DFT results

[DFT-r2SCAN] Nb1 Ti2 Zr1 (space group No. 123): maximum on-site magnetic moment = 1.29 μB, saturation magnetization = 0.00 T, absolute spin polarisation at the Fermi level = 0.00 %, min(E_non-FM) − E_FM = -103 meV per magnetic atom
[r²SCAN+rVV10] I6 Na2 Nb1 (space group No. 148) (remark: the magnetic order is undecided): maximum on-site magnetic moment = 0.80 μB, saturation magnetization = 0.04 T, min(E_non-FM) − E_FM = 0.0 meV per magnetic atom
[DFT-r2SCAN] Co1 Fe1 Si2 (space group No. 4): maximum on-site magnetic moment = 0.74 μB, saturation magnetization = 0.28 T, absolute spin polarisation at the Fermi level = 43 %, min(E_non-FM) − E_FM = 24 meV per magnetic atom
[DFT-r2SCAN] Cr3 La2 Mo1 O12 Sr2 (space group No. 12) (remark: the magnetic order is undecided): maximum on-site magnetic moment = 2.30 μB, saturation magnetization = 0.10 T, min(E_non-FM) − E_FM = -70 meV per magnetic atom